First-principles data

A15 V3Ir in Pm-3n by BEEF-vdW, with its ensemble's spread => ΔE$_{f}$ -0.47 eV atom⁻¹